DFT results

Crystal  Symmetry  Case  Method  Remark  Result
LiScAlBiO<sub>6</sub>  R3, rhombohedral  under uniaxial strain of +1.5% in the [1-100] direction  r2SCAN  -  energy relative to the unstrained cell 1.436 meV/atom; uniaxial stress, positive in tension 2.775 GPa
BaCu2GeS3Se  P1  +2% biaxial strain in the (100) plane, other dimensions held  r2SCAN  doubtful: two programs disagree under PBEsol  energy relative to the unstrained cell 6.149 meV/atom
Zr<sub>2</sub>PtS<sub>6</sub>  P-3m1, trigonal  under uniaxial strain of +1% in the [1-100] direction  rVV10  -  energy relative to the unstrained cell 0.889 meV/atom; uniaxial stress, positive in tension 1.312 GPa
SrCu2O3  Pmmn  -0.5% uniaxial strain along [001]  MACE-MPA-0 (machine-learned potential)  -  energy relative to the unstrained cell 0.100 meV/atom; uniaxial stress, positive in tension -0.472 GPa
InAl<sub>3</sub>PAs<sub>3</sub>  Pmm2, orthorhombic  under uniaxial strain of -2.4% in the [001] direction, other dimensions fixed  r2SCAN  -  energy relative to the unstrained cell 4.769 meV/atom; uniaxial stress, positive in tension -2.706 GPa
Ag<sub>2</sub>GeTe<sub>3</sub>  Cmc2<sub>1</sub>, orthorhombic  (100) biaxial strain, ε = -1.5%  PBEsol  -  energy relative to the unstrained cell 3.080 meV/atom; mean in-plane stress, positive in tension -1.056 GPa
Cr3Si-type Nb<sub>3</sub>Si  -  (001) biaxial strain, ε = -0.75%  PET-OMat-S (machine-learned potential)  -  energy relative to the unstrained cell 1.048 meV/atom; mean in-plane stress, positive in tension -1.464 GPa
CuAu-ordered copper indium disulfide  -  (001) biaxial strain, ε = -0.8%  PET-OMAD-S (machine-learned potential)  -  energy relative to the unstrained cell 0.594 meV/atom; mean in-plane stress, positive in tension -0.570 GPa